* orthorhombic copper germanium selenide: r2SCAN ρλ figure of merit along the worst transport axis 277 ×10⁻¹⁶ Ω m²